{"formula": "La4Ta2O11", "sg": "P-1", "xc": "HSE06", "calculated smallest direct gap [eV]": 4.791}
{"formula": "Ge5Se3Te2", "sg": "C2/m, monoclinic", "case": "pressure: 1.5 GPa", "xc": "HSE06", "calculated smallest direct gap [eV]": 0.412}
{"formula": "Pb3Zn2Se5", "sg": "C2/m, monoclinic", "xc": "LDA", "remark": "doubtful: the gap is so narrow that the bands may be crossed or inverted", "calculated smallest direct gap [eV]": 0.036}
{"formula": "Se2I", "sg": "C2/m, monoclinic", "xc": "evGW0@r2SCAN", "calculated smallest direct gap [eV]": 1.545}